DFT results

| Compound | Space group | Theory | Result |
|---|---|---|---|
| NiAl (nickel monoaluminide) | P-6m2, hexagonal | DFT (PBEsol) | unit cell volume 24.33 Å³; number of atoms in the cell 2 |
| Hf$_{2}$ZrTiS$_{8}$ | I-4, tetragonal | PBE+U | unit cell volume 494.1 Å³; number of atoms in the cell 24 |
| SbAs$_{3}$O$_{4}$F$_{4}$ | P1, triclinic | vdW-DF3-opt1 | unit cell volume (Z = 1) 191.7 Å³ |
| HfTiZr$_{2}$Ni$_{2}$Si$_{6}$ | Cm, monoclinic | MACE-MPA-0 (machine-learned potential) | unit cell volume 378.7 Å³; number of atoms in the cell 24; volume per atom 15.78 Å³ |
| LuZrGe4 | Pm | PET-OMAD-S (machine-learned potential) | unit cell volume (Z = 1) 111.3 Å³; volume per atom 18.54 Å³ |
| AgPd$_{2}$AuO$_{4}$ | P2/m, monoclinic | DFT (r2SCAN) | unit cell volume (Z = 1) 105.6 Å³; volume per atom 13.20 Å³ |
| Sc5GeTa18S36 | P312 | r2SCAN+rVV10 | unit cell volume (Z = 1) 1119 Å³ |
| Hf2ZrGeO8 | Pmm2 | DFT (PBEsol) | unit cell volume 129.0 Å³; number of atoms in the cell 12 |